First-principles data

Within r2SCAN meta-GGA, monoclinic Nb12O32Rb5 (P2/m) is found to have a cell volume V of 768.3 Å³, a number of atoms in the cell of 49 and a volume per atom of 15.68 Å³. rhombohedral sodium bismuth sulfide (R-3m) was studied in r2SCAN meta-GGA, where its cell volume V (hexagonal axes) equals 365.8 Å³ and its number of atoms in the cell equals 12. monoclinic iron phosphate was studied in r2SCAN+U, where its cell volume V equals 332.4 Å³ and its number of atoms in the cell equals 24. Within MACE-MPA-0 (machine-learned potential), cubic Ni2PdSn (Fm-3m) is found to have a cell volume V of 225.7 Å³ and a number of formula units Z of 4. cubic MoNb2V (F-43m) was studied in PET-OMAD-S (machine-learned potential), where its cell volume V (16 atoms) equals 252.0 Å³. Within DFT (PBE), hexagonal close-packed thallium is found to have a cell volume V (2 atoms) of 62.15 Å³. Within r2SCAN+rVV10, monoclinic Cs6Fe2O5 (C2/m) is found to have a cell volume V of 648.7 Å³ and a number of atoms in the cell of 26. Within r2SCAN+rVV10, rhombohedral BaGe7P12 (R-3) is found to have a cell volume V (hexagonal axes, 60 atoms) of 1289 Å³ and a volume per atom of 21.48 Å³. Within PET-OMat-S (machine-learned potential), MnFe2ZnN (P4/mmm) is found to have a cell volume V of 54.34 Å³ and a number of atoms in the cell of 5. rhombohedral O6Sc2Sr3 (R-3c) was studied in r2SCAN meta-GGA, where its cell volume V (hexagonal axes, 66 atoms) equals 939.8 Å³ and its volume per atom equals 14.24 Å³. Within DFT (PBEsol), Li2HCl (R-3m) is found to have a cell volume V (hexagonal axes, Z = 3) of 152.9 Å³. CsCO2N4 (P-1) was studied in r2SCAN meta-GGA, where its cell volume V (16 atoms) equals 245.0 Å³ and its volume per atom equals 15.31 Å³. Within r2SCAN+rVV10, tetragonal Cl4NaPu (P4/mmm) is found to have a cell volume V of 149.2 Å³ and a number of atoms in the cell of 6. Within r2SCAN meta-GGA, Ca2Au2Hg3 (Cmmm) is found to have a cell volume V of 340.3 Å³, a number of formula units Z of 2 and a volume per atom of 24.31 Å³. hexagonal Os3Tc (P6_3/mmc) was studied in r2SCAN meta-GGA, where its cell volume V (8 atoms) equals 112.2 Å³ and its volume per atom equals 14.03 Å³. trigonal Al2Hf2LiNi3 (P3m1) was studied in MACE-MPA-0 (machine-learned potential), where its cell volume V equals 117.7 Å³ and its number of atoms in the cell equals 8. BaC2O4·H2O (C2/m) was studied in HSE06 hybrid DFT, where its cell volume V (Z = 4) equals 478.8 Å³. CdZn3Se4 (Pmm2) was studied in HSE06 hybrid DFT, where its cell volume V equals 196.0 Å³ and its number of formula units Z equals 1. Ti3Al (P63/mmc) was studied in DFT-LDA, where its cell volume V equals 124.6 Å³ and its number of atoms in the cell equals 8. Within r2SCAN+D3(BJ), triclinic C10H18Br2N4S2Sn (P-1) is found to have a cell volume V of 413.7 Å³ and a number of atoms in the cell of 37. rhombohedral BaBi2Pb2Sb2 (R-3m) was studied in r2SCAN+rVV10, where its cell volume V (hexagonal axes, 21 atoms) equals 757.9 Å³. tetragonal calcium thiogallate (I-4) was studied in r2SCAN+rVV10, where its cell volume V (Z = 2) equals 315.7 Å³. rutile-type zirconia was studied in r2SCAN meta-GGA, where its cell volume V (6 atoms) equals 77.18 Å³. hexagonal niobium carbide (P-6m2) was studied in PET-MAD-S 1.6 (machine-learned potential), where its cell volume V equals 23.31 Å³, its number of atoms in the cell equals 2 and its volume per atom equals 11.65 Å³.